DFT results

Calculations on Mg₂Mn₃O₈ in No. 12 (temperature: 300 K) with r2SCAN+U yield a median free path (heat carriers) of 49 nm, a median speed (heat carriers) of 4.7 km/s and a median lifetime (heat carriers) of 9.6 ps. Calculations on In₂Ga₂AsP₃ in No. 160 (pressure: 2 GPa) with SOGGA yield a lowest optical phonon at the zone centre (negative if imaginary) of 35.57 cm⁻¹. With DFT (r2SCAN), we obtain for Hf₅PdSn₃ in No. 193 an interband ε2 (0.5 eV) of 68, an interband ε2 (0.75 eV) of 34, an interband ε2 (1 eV) of 26, an interband ε2 (1.25 eV) of 28, an interband ε2 (1.5 eV) of 21 and an interband ε2 (2 eV) of 19. Calculations on SrCu₃Ag₂ in No. 191 with DFT (r2SCAN) yield a mean Bader basin volume (Sr) of 18.4 Å³, a mean Bader basin volume (Cu) of 16.9 Å³ and a mean Bader basin volume (Ag) of 19.7 Å³. With DFT (r2SCAN), we obtain for Li₃SrMnN₃ in No. 148 (temperature: 600 K) a lattice thermal conductivity of 2.3 W/(m K), an isotopically pure lattice thermal conductivity of 2.3 W/(m K), a lattice thermal conductivity in 100 nm grains of 1.9 W/(m K), a lattice thermal diffusivity of 0.71 mm²/s, an isochoric heat capacity of 3.28 MJ/(m³ K) and a heat capacity weighted anharmonic linewidth percent of frequency of 5.0. With DFT (r2SCAN), we obtain for Zn₂BeO₃ in No. 44 a highest phonon frequency of 883 cm-1, a highest longitudinal phonon frequency at gamma of 883 cm-1, a mean phonon frequency of 407 cm-1, a Debye temperature of the mean phonon frequency of 781 K, a widest phonon gap of 0 cm-1 and a zero point energy of 75.7 meV/atom. With r2SCAN+D3(BJ), we obtain for La₂WN₄ in No. 70 a lowest optical phonon at the zone centre (negative if imaginary) of 61.04 cm⁻¹, a mean electronic relative permittivity of 6.510 and a long-wavelength refractive index (mean over directions) of 2.551. Calculations on Si (111) covered by Hf₃Si₂, with interfacial Ag with DFT (r2SCAN) yield an interface energy of 1.07 J/m². Calculations on electrons in 4H-ZnS in P63mc with HSE06 + spin-orbit coupling yield a Seebeck coefficient at 300 K (doping 1e+18 per cm³) of -290 μV/K and a Seebeck coefficient at 300 K (doping 1e+20 per cm³) of -32 μV/K. Calculations on RuP₂O₇ in No. 2 with DFT (r2SCAN) yield a rms displacement along one axis at 0 K (Ru) of 0.031 Å, a rms displacement along one axis at 0 K (P) of 0.039 Å and a rms displacement along one axis at 0 K (O) of 0.057 Å. With hybrid DFT (HSE06), we obtain for the (110) surface of BeBr2 in Ibam (ending in Br over Br and 2 Be, from the bulk band edges) a surface electron affinity of 1.26 eV. With r2SCAN shifted to the HSE06 gap, we obtain for SrS₃ in No. 113 a refractive index at long wavelengths of 2.41, an electronic permittivity of 5.80, a refractive index at 589 nm of 2.54, a birefringence at long wavelengths of 0.155, a birefringence at 589 nm of 0.191 and an onset of direct absorption at 1 per μm of 2.82 eV.